{"compound": "MnNiSi2", "space_group": "P2_1", "method": "r²SCAN", "volume of the unit cell [Å³]": 90.08, "number of atoms in the cell": 8}
{"compound": "TiTa", "space_group": "Pmmn", "method": "r²SCAN", "unit cell volume [Å³]": 140.9, "number of atoms in the cell": 8}
{"compound": "Nb3C2", "space_group": "P4/mbm", "method": "LDA", "volume of the conventional unit cell (Z = 2) [Å³]": 115.5}
{"compound": "Zn7S4Te3", "space_group": "R3m", "method": "PBEsol", "volume of the conventional unit cell (hexagonal axes) [Å³]": 956.7, "number of atoms in the cell": 42, "volume per atom [Å³]": 22.78}